Computed values

phonons alone in r2SCAN, at 300 K predicts that Tb2ReC2 in Pnma has an electron mean free path λ at 300 K (r2SCAN) of 6.2 nm.
phonons alone in r2SCAN, at 300 K predicts that Au3In2Ga in No. 63 has an electron mean free path λ at 300 K (r2SCAN) of 7.7 nm.